Q: What does r2SCAN+rVV10 give for BN (P6<sub>3</sub>/mmc)?
A: The cell volume is 37.88 Å³ and the number of atoms in the cell is 4.

Q: What does GGA-PBEsol give for RbLiMgF4 (P4/mmm)?
A: The unit cell volume (7 atoms) is 104.1 Å³.

Task: estimate the PET-MAD-S 1.6 (machine-learned potential) result for Rb2PtH4 (I4/mmm).
Answer: cell volume V (14 atoms) 293.8 Å³

Q: What does r2SCAN+rVV10 give for TlIn<sub>2</sub>AcBr<sub>6</sub> (R3)?
A: The volume of the unit cell (hexagonal axes, 30 atoms) is 1080 Å³.

Task: estimate the r2SCAN+rVV10 result for Cs<sub>2</sub>Sn<sub>2</sub>Se<sub>3</sub> (I2<sub>1</sub>3).
Answer: conventional cell volume (28 atoms) 1246 Å³

Task: estimate the r²SCAN result for ordered Ge<sub>0.5625</sub>Si<sub>0.4375</sub> (Cm).
Answer: volume of the conventional unit cell (32 atoms) 687.6 Å³

Task: estimate the r2SCAN+rVV10 result for Na<sub>2</sub>BeGe<sub>3</sub> (Pmm2).
Answer: unit-cell volume 126.7 Å³, number of formula units Z 1 and volume per atom 21.12 Å³

Q: What does GGA-PBE give for GeSi<sub>3</sub>C (R3m)?
A: The unit cell volume (hexagonal axes, Z = 6) is 509.1 Å³.

Task: estimate the PET-OMat-S (machine-learned potential) result for W3RuIr2 (P4/mmm).
Answer: cell volume 90.78 Å³ and number of atoms in the cell 6

Task: estimate the r²SCAN result for ZrTi<sub>4</sub>Rh (C2/m).
Answer: conventional cell volume 207.7 Å³ and number of formula units Z 2

Task: estimate the r2SCAN+rVV10 result for Cs<sub>5</sub>NbS<sub>4</sub>Br<sub>2</sub> (Amm2).
Answer: unit cell volume 989.3 Å³ and number of atoms in the cell 24

Task: estimate the r2SCAN+U result for Ba2Bi2O5 (Pnnm).
Answer: cell volume V 654.8 Å³ and number of atoms in the cell 36

Task: estimate the GGA-PBEsol result for Lu<sub>2</sub>PtCoC<sub>2</sub> (Pmmm).
Answer: volume of the unit cell (6 atoms) 88.26 Å³

Task: estimate the r²SCAN result for ZrGaAl<sub>2</sub> (P4/mmm).
Answer: unit cell volume (4 atoms) 67.77 Å³

Task: estimate the r2SCAN+SOC result for Y<sub>3</sub>Ag<sub>2</sub>In (P4/mmm).
Answer: unit cell volume 148.5 Å³ and number of formula units Z 1

Task: estimate the r²SCAN result for CaCuMgVSe4 (P21/m).
Answer: cell volume 679.0 Å³ and number of atoms in the cell 32

Task: estimate the LDA result for Hf2ZnAl (Pmmm).
Answer: unit-cell volume (Z = 1) 69.09 Å³

Task: estimate the HSE result for Ti<sub>3</sub>MoGe<sub>2</sub> (P2/m).
Answer: cell volume V 92.00 Å³ and number of atoms in the cell 6

Task: estimate the r²SCAN result for thiospinel CuTi2S4 (Fd-3m).
Answer: cell volume V (56 atoms) 994.6 Å³

Q: What does HSE06+D3(BJ) give for ordered Al<sub>0.25</sub>Ga<sub>0.75</sub>SF (P3m1)?
A: The unit cell volume (12 atoms) is 227.1 Å³.

Q: What does r²SCAN give for Sn2SiGe2 (R3m)?
A: The conventional cell volume (hexagonal axes) is 807.5 Å³, the number of formula units Z is 6 and the volume per atom is 26.92 Å³.

Q: What does r2SCAN+rVV10 give for Co2AuTe4 (C2/m)?
A: The volume of the unit cell is 310.7 Å³ and the number of formula units Z is 2.

Task: estimate the r²SCAN result for B19 MoRh.
Answer: unit cell volume (4 atoms) 57.92 Å³

Q: What does GGA-PBEsol give for Mg<sub>3</sub>ZnHg<sub>2</sub>O<sub>6</sub> (Pm)?
A: The unit cell volume is 141.8 Å³ and the number of atoms in the cell is 12.